{"formula": "CaGe₄O₉", "sg": "C2", "case": "electron transport", "xc": "r2SCAN+SOC", "Seebeck coefficient at 600 K and a carrier concentration of 1e+18 cm⁻³ [uV/K]": -455, "Seebeck coefficient at 600 K and a carrier concentration of 1e+19 cm⁻³ [uV/K]": -261, "Seebeck coefficient at 600 K and a carrier concentration of 1e+20 cm⁻³ [uV/K]": -98}
{"formula": "nickel(II) titanate", "sg": "P1", "xc": "r2SCAN+U", "Nv at 300 K [cm^-3]": 2.3e+20, "spacing between the uppermost valence band and the next one of like spin [eV]": 0.02, "absolute energy difference between the majority- and minority-spin VBMs [eV]": 0.07}
{"formula": "TiMo", "sg": "Cmmm", "xc": "r²SCAN", "enthalpy of formation [eV per atom]": -0.06}
{"formula": "MnSe2O5", "sg": "C2/c", "case": "neutral Se interstitial, 32-atom cell", "xc": "r²SCAN", "total magnetization of the cell [Bohr magnetons]": 20, "largest atomic spin magnetic moment [Bohr magnetons]": 4.383}
{"formula": "MnC₁₀O₂N₈H₈", "sg": "P1̄", "xc": "r2SCAN+rVV10", "first-neighbor distance r(C–H) [angstrom]": 1.08, "first-neighbor distance r(C–N) [angstrom]": 1.17, "first-neighbor distance r(O–N) [angstrom]": 1.30, "first-neighbor distance r(Mn–O) [angstrom]": 2.15}
{"formula": "Ca₄MgZn₂", "sg": "R3̄m", "xc": "r²SCAN", "average Bader volume of Ca [Å³]": 18.8, "average Bader volume of Mg [Å³]": 28.9, "average Bader volume of Zn [Å³]": 50.4}
{"formula": "tungsten(VI) oxide", "sg": "Pbcm", "case": "positive charge carriers (holes)", "xc": "r2SCAN+SOC", "Seebeck coefficient at 900 K and a carrier concentration of 1e+18 cm⁻³ [uV/K]": 799, "Seebeck coefficient at 900 K and a carrier concentration of 1e+19 cm⁻³ [uV/K]": 601, "Seebeck coefficient at 900 K and a carrier concentration of 1e+20 cm⁻³ [uV/K]": 404, "Seebeck coefficient at 900 K and a carrier concentration of 1e+21 cm⁻³ [uV/K]": 213}
{"formula": "YB₆(111) on a LaMg(111) substrate", "xc": "r2SCAN+rVV10", "work per unit area to separate the interface into two free surfaces [J m-2]": 2.35, "shortest distance across the interface [angstrom]": 2.53, "CPD [eV]": 1.01}
{"formula": "Tl₂AgBr₃Cl", "sg": "Amm2", "xc": "r2SCAN+rVV10", "number of 6s electrons per thallium atom in filled states": 2.0, "VBM-referenced center of mass of the occupied Tl 6s partial DOS [eV]": -3.57, "number of 6p electrons per thallium atom in filled states": 0.8, "number of 4d electrons per silver atom in filled states": 9.6, "VBM-referenced center of mass of the occupied Ag 4d partial DOS [eV]": -3.93, "number of 4p electrons per bromine atom in filled states": 5.3}
{"formula": "CaEu₄F₁₀", "sg": "Immm", "xc": "r²SCAN", "electron effective mass for density of states calculations [m₀]": 0.33, "CB effective density of states at 300 K [cm^-3]": 4.8e+18, "CB1–CB2 separation within the CBM spin channel [eV]": 0.87, "opposite-spin CB edge relative to the overall CB minimum [eV]": 0.44, "hole density-of-states effective mass [m₀]": 35, "Nv at 300 K [cm^-3]": 5.2e+21}
{"formula": "CaTi₂SnO₆", "sg": "Amm2", "xc": "r²SCAN", "enthalpy of formation [eV per atom]": -2.97}
{"formula": "Ag3AsS3", "sg": "C2/c", "xc": "HSE", "computed Eg [eV]": 2.71, "experimental value": "Ag3AsS3 (R3c): band gap = 2.0 eV (approximate)"}